C6H12N2S2 (P21/c); r²SCAN+rVV10; average C vibrational frequency ω_av: 797 cm⁻¹; average H vibrational frequency ω_av: 1715 cm⁻¹; average N vibrational frequency ω_av: 711 cm⁻¹; average S vibrational frequency ω_av: 268 cm⁻¹
Pt2RuCoLa8 (P2/m); DFT-r2SCAN; Drude plasma frequency: 2.46 eV; rms Fermi velocity ⟨v_F²⟩^(1/2): 3.16 ×10⁵ m/s; ρ_0λ product: 27.3 ×10⁻¹⁶ Ω m²; minimum plasma energy ħω_p: 2.16 eV; maximum Drude plasma frequency: 2.94 eV; resistivity scaling figure of merit ρλ for the best axis: 19.4 ×10⁻¹⁶ Ω m²
CuPtPdMn (F-43m); DFT-r2SCAN; d ln μ/d ln V of the magnetic moment μ: 0.29; K: 172 GPa
Al11O15N (P1); GW (G0W0@r²SCAN); Z_VBM: 0.82; CBM quasiparticle weight Z: 0.86
ordered Ba0.25Sr0.75F2 (Pm-3m); DFT-r2SCAN (remark: without LO-TO splitting); ω_max(Γ): 357 cm⁻¹
CoSrOSe (P63mc); DFT-r2SCAN; Pugh's ratio B/G: 2.04; longitudinal elastic wave velocity (v_l): 4.59 km/s; transverse sound velocity: 2.50 km/s; average speed of sound: 2.79 km/s; Θ_D: 306 K; minimum lattice thermal conductivity κ_min: 0.72 W/(m K)
Pa2CeNa3Te6 (C2/m); r²SCAN+rVV10; net spin moment: 0.00 Bohr magnetons per atom
GaBa2SbO (P21/m); r²SCAN+rVV10; elastic shear modulus: 20.8 GPa; Young modulus: 52.7 GPa; Poisson ratio: 0.27; mass density: 5.36 g/cm3; K: 37.2 GPa; A_U: 0.95
PuCs2I2Cl4 (C2/m); r²SCAN+rVV10 shifted to the HSE06 gap; refractive index along the b axis at 589 nm: 1.95; RI at 589 nm (10° from the c axis): 1.96; principal refractive index at 589 nm (axis close to the bc-plane normal): 2.19
Al2In2N3P (Cm); HSE03; theoretical E_g (direct): 0.405 eV
Li5Cu3Ti4O12 (C2/m); r²SCAN+U; mean atomic volume: 10.0 Å³ per atom
ordered Sc0.75In0.25N (I4/mmm), uniaxial strain ∥ [001]: +2%, transverse dimensions constant; r²SCAN0; theoretical band gap: 2.57 eV
ordered AlTe0.5Se0.5 (R3m), in the unit cell of Ga2TeSe; PBEsol+D3; theoretical E_g (direct): 0.851 eV
BiZnFr (P-6m2), (11-20) surface plane, 11.7 Å thick film; DFT-HSE06; surface IP: 3.66 eV
Pr2Cu2O2TeSe (P4mm); DFT-r2SCAN; m_n* parallel to the (001) plane: 0.36 m₀; electron effective mass m_e* along the c direction: 0.62 m₀
Hf6C3N2O (C2/m), (100) surface plane, 13.7 Å thick film; DFT-r2SCAN; near-Fermi-level density of states (DOS, window half-width ≈ 0.2 eV): 0.223 states/eV per atom
Sn6V6Lu (P6/mmm); PBEsol+SOC; plasma frequency along the a axis: 1.9 eV; ħω_p,c: 1.4 eV
tetragonal ZrSrO3, hole carriers; HSE06+SOC; maximum PF/τ at 300 K: 27 ×10¹⁰ W/(m K² s); maximum PF/τ at 600 K: 54 ×10¹⁰ W/(m K² s); maximum PF/τ at 900 K: 69 ×10¹⁰ W/(m K² s)
ScAl7N8 (Cm); DFT-r2SCAN; Pugh's ratio B/G: 1.82; longitudinal elastic wave velocity (v_l): 10.2 km/s; transverse sound velocity: 5.74 km/s; average speed of sound: 6.39 km/s; Θ_D: 859 K; minimum lattice thermal conductivity κ_min: 2.5 W/(m K)
Co5NiO12 (P-1), 600 K; r²SCAN+U+rVV10; phonon frequency below which 50% of the heat is carried for a grain size of 100 nm: 188 cm⁻¹; phonon frequency below which 90% of the heat is carried for a grain size of 100 nm: 355 cm⁻¹
KrF3 (P21/c), under 1.5 GPa; HSE06+D3(BJ); mean atomic volume: 15.7 Å³ per atom
Ag5In3 (P3m1), neutral Ag vacancy (site 2 of 5), 32-atom cell, Ag-rich; r²SCAN+rVV10 (remark: doubtful); formation energy: 0.76 eV
Pt5Ca2P2 (P4/mmm); DFT-r2SCAN; Drude plasma frequency: 2.64 eV; rms Fermi velocity ⟨v_F²⟩^(1/2): 4.07 ×10⁵ m/s; ρ_0λ product: 32.9 ×10⁻¹⁶ Ω m²; minimum plasma energy ħω_p: 2.61 eV; maximum Drude plasma frequency: 2.65 eV; resistivity scaling figure of merit ρλ for the best axis: 31.9 ×10⁻¹⁶ Ω m²
Ga4Sc2Hf (Immm); SevenNet-0 (machine-learned potential); Hill shear modulus: 21.45 GPa; E_Hill: 60.07 GPa; Poisson's ratio (Hill): 0.400; aggregate compressional wave velocity V_P: 4.328 km/s; transverse wave speed c_T in a polycrystalline solid: 1.765 km/s; Debye temperature from elastic constants: 223.5 K